Formula & Symmetry & Case & Theory & Remark & Calculated band gap [eV] \\
\hline
orthorhombic C$_2$Co$_3$Cr$_2$FeGa$_2$ & Fmmm & - & PBEsol+DMFT & - & 0.00 \\
monoclinic ClInTe & C2/m & - & GW (G₀W₀@HSE06) & doubtful: the cells may differ in a second way, such as a distortion that only some of them made, so their differences needn't come from the stated change & 2.70 \\
Tl2HgS4 & I-42d & - & HSE06 & - & 1.05 \\
tetragonal Cu$_4$Ge$_3$La$_2$Pt & P$\bar{4}$m2 & - & HSE06 & - & 0.00 \\
Cs3KO8 & C2 & on the lattice of Cs3RbO8 & r2SCAN & - & 0.00 \\
monoclinic GeMg$_2$O$_6$Si & Cc & uniaxial strain ε = -1.2% along [001] & PBE0@PBE & - & 6.16 \\
rhombohedral Fr$_2$NbO$_{12}$Te$_3$ & R$\bar{3}$m & - & r2SCAN & - & 0.00 \\
tetragonal In$_2$La$_5$N$_2$Sc & I4/mmm & - & r²SCAN+SOC & - & 0.00 \\
hexagonal Ga$_6$Sb$_3$Se$_6$Y & P6$_3$mc & - & r²SCAN+rVV10 & - & 1.19 \\
rhombohedral PTe$_2$V$_2$ & R$\bar{3}$m & - & r²SCAN+rVV10 & - & 0.00 \\
triclinic C$_2$H$_6$Cl$_3$O$_2$Ta & P$\bar{1}$ & - & HSE06 & - & 4.43 \\
monoclinic Cl$_4$CuKRb & P2$_1$/m & - & HSE06 & - & 2.45 \\
tetragonal Au$_4$Si & I$\bar{4}$2m & uniaxial strain ε = -4.5% along [110] & SG4 & - & 0.00 \\
NbOI2Cl & C2 & - & HSE06 & - & 1.85 \\
trigonal BeO$_6$Ta$_2$ & P321 & - & HSE06 & - & 4.98 \\
rhombohedral CoIrPd$_2$Sc$_4$ & R$\bar{3}$m & - & PBEsol & - & 0.00 \\